Calculated properties

| compound | space group | case | functional | remark | result |
|---|---|---|---|---|---|
| WZ aluminum arsenide | - | electron transport | r2SCAN + SOC | - | peak thermoelectric power factor per relaxation time at 300 K 41 ×10¹⁰ W/(m K² s); peak thermoelectric power factor per relaxation time at 600 K 100 ×10¹⁰ W/(m K² s); peak thermoelectric power factor per relaxation time at 900 K 170 ×10¹⁰ W/(m K² s) |
| TlAs2O6 | P-31m | holes | r2SCAN + SOC | - | peak thermoelectric power factor per relaxation time at 300 K 23 ×10¹⁰ W/(m K² s); peak thermoelectric power factor per relaxation time at 600 K 34 ×10¹⁰ W/(m K² s); peak thermoelectric power factor per relaxation time at 900 K 35 ×10¹⁰ W/(m K² s) |
| Zn4OS3 | P-43m | mobile holes (h⁺) | HSE06 + SOC | - | maximum power factor divided by relaxation time at 300 K with a Seebeck coefficient magnitude of at least 100 μV/K 21 ×10¹⁰ W/(m K² s) |
| KSn2Cl5 | I4/mcm | electron transport | r2SCAN + SOC | - | maximum power factor divided by relaxation time at 300 K with a Seebeck coefficient magnitude of at least 100 μV/K 7.6 ×10¹⁰ W/(m K² s) |
| SrSnGeO5 | C2/c | mobile holes (h⁺) | r2SCAN + SOC | - | peak thermoelectric power factor per relaxation time at 300 K 15 ×10¹⁰ W/(m K² s); peak thermoelectric power factor per relaxation time at 600 K 19 ×10¹⁰ W/(m K² s); peak thermoelectric power factor per relaxation time at 900 K 19 ×10¹⁰ W/(m K² s) |
| Ag2HgSiSe3S | Cm | electrons | r2SCAN + SOC | The undoped crystal's own electrons and holes change the coefficient by 10 μV/K or more up to 10¹⁸ per cm³ at 900 K, and the second set's often at heavier doping and lower temperature too. Those values hang on the gap, and on giving electrons and holes the same relaxation time. r2SCAN usually makes a gap too narrow. HSE06 gives these bands a gap of 1.21 eV | peak thermoelectric power factor per relaxation time at 300 K 5.6 ×10¹⁰ W/(m K² s); peak thermoelectric power factor per relaxation time at 600 K 17 ×10¹⁰ W/(m K² s); peak thermoelectric power factor per relaxation time at 900 K 30 ×10¹⁰ W/(m K² s) |
| Ba2CaTeO6 | Fm-3m | mobile holes (h⁺) | HSE06 + SOC | - | peak thermoelectric power factor per relaxation time at 300 K 33 ×10¹⁰ W/(m K² s); peak thermoelectric power factor per relaxation time at 600 K 55 ×10¹⁰ W/(m K² s); peak thermoelectric power factor per relaxation time at 900 K 63 ×10¹⁰ W/(m K² s) |
| Al2SbP | P-4m2 | electron transport | r2SCAN + SOC | The undoped crystal's own electrons and holes change the coefficient by 10 μV/K or more up to 10¹⁸ per cm³ at 900 K, and the second set's often at heavier doping and lower temperature too. Those values hang on the gap, and on giving electrons and holes the same relaxation time. r2SCAN usually makes a gap too narrow. HSE06 gives these bands a gap of 1.05 eV | maximum power factor divided by relaxation time at 900 K with a Seebeck coefficient magnitude of at least 100 μV/K 25 ×10¹⁰ W/(m K² s) |